First-principles data

With r2SCAN, we obtain for LaRhPt in Imma an elastic constant C11 of 233 GPa, an elastic constant C12 of 102 GPa, an elastic constant C13 of 131 GPa, an elastic constant C22 of 227 GPa, an elastic constant C23 of 123 GPa and an elastic constant C33 of 201 GPa.